ilmenite-type zinc metagermanate, missing O atom; r2SCAN with HSE06 band edges (remark: further charges may be stable); emission FWHM at 300 K for hole capture in charge state 0 0.68 eV
cubic TiPtSi (F-43m, No. 216); r²SCAN; longitudinal piezoelectric e constant maximised over direction 0.35 C/m2; maximum longitudinal piezoelectric strain constant 1.7 pC/N; max. shear d coefficient 3.0 pC/N; absolute value of the hydrostatic piezoelectric charge coefficient 0.0 pC/N; maximum longitudinal g coefficient 9.0 mV m/N; highest thickness coupling coefficient k_t² 0.2 %
trigonal NdSmO<sub>2</sub>Se (P3m1, No. 156); r²SCAN (remark: 4f levels left out); distance to the convex hull 3 meV per atom; theoretical density 7.05 g/cm3
tetragonal WCr<sub>2</sub>Ni<sub>9</sub> (P4/mmm, No. 123); r²SCAN; local magnetic moment on W 0.10 μB; local magnetic moment on Cr 2.82 μB
tetragonal RbNa<sub>2</sub>BN<sub>2</sub> (I4/mmm, No. 139); r²SCAN; distance to the convex hull 0.0 meV per atom; cohesive energy 3.76 eV/atom; theoretical density 3.00 g/cm3
cubic VCoGe (F-43m, No. 216); r²SCAN; elastic constant C<sub>11</sub> 322 GPa; elastic constant C<sub>12</sub> 131 GPa; elastic constant C<sub>44</sub> 103 GPa
orthorhombic Ca<sub>3</sub>ZnSi<sub>2</sub> (Pnma, No. 62); r²SCAN; Bader volume averaged over Ca sites 15.8 Å^3; Bader volume averaged over Zn sites 22.1 Å^3; Bader volume averaged over Si sites 40.1 Å^3
orthorhombic VMo<sub>11</sub>(001) slab (Immm, No. 71), 6.6 Å film; GGA-PBEsol; E<sub>surf</sub> 3.19 J/m^2